Simulation summary

With r²SCAN, we obtain for cubic RhAg₇ (No. 225) a perceptual lightness L* of 90, a redness (a*) of -1, a b* coordinate in CIELAB colour space of 4 and a CIE 1976 a,b chroma of 4.

Calculations on hexagonal Ni₂TiSn (No. 194) with r²SCAN yield a perceptual lightness L* of 79, a redness (a*) of 0.00, a b* coordinate in CIELAB colour space of 1 and a CIE 1976 a,b chroma of 1.

With r²SCAN, we obtain for CaCu10In (Pmmm) a perceptual lightness L* of 85, a redness (a*) of 2, a b* coordinate in CIELAB colour space of 6 and a CIE 1976 a,b chroma of 6.

Calculations on Ba2EuReO6 (Fm-3m) with r²SCAN yield a perceptual lightness L* of 37, a redness (a*) of -2, a b* coordinate in CIELAB colour space of -10 and a CIE 1976 a,b chroma of 10.

Calculations on trigonal Ta₂Ni₄Zn₃ (No. 164) with r²SCAN yield a perceptual lightness L* of 77, a redness (a*) of 1, a b* coordinate in CIELAB colour space of 1 and a CIE 1976 a,b chroma of 2.

Calculations on cubic Cu₃WTe₄ (No. 215) with r2SCAN+rVV10 yield a perceptual lightness L* of 72, a redness (a*) of -6, a b* coordinate in CIELAB colour space of 12 and a CIE 1976 a,b chroma of 13.

Calculations on orthorhombic Ca₄GaSi₃ (No. 25) with r²SCAN yield a perceptual lightness L* of 70, a redness (a*) of -1, a b* coordinate in CIELAB colour space of -5 and a CIE 1976 a,b chroma of 5.

Calculations on tetragonal Pd₅AuIn₄ (No. 123) with r²SCAN yield a perceptual lightness L* of 78, a redness (a*) of 5, a b* coordinate in CIELAB colour space of 11 and a CIE 1976 a,b chroma of 12.